First-principles data

Ge1 Sb1 Te4 Y1 [No. 11] by r²SCAN => density ρ 5.66 g/cm³, energy relative to competing phases 35 meV per atom, cohesive energy of the solid 3.44 eV atom⁻¹
Co7 Cs7 O16 [No. 215] by r2SCAN+U => density ρ 4.39 g/cm³, energy relative to competing phases 121 meV per atom
Br2 Ca3 Si1 [No. 139] by r2SCAN+rVV10 => density ρ 3.06 g/cm³, cohesive energy of the solid 3.70 eV atom⁻¹, density of states at the Fermi energy 0.239 per eV per atom
Sb4 Se8 Sn1 [No. 216] by r2SCAN+rVV10 => density ρ 5.15 g/cm³, energy relative to competing phases 54 meV per atom, cohesive energy of the solid 3.06 eV atom⁻¹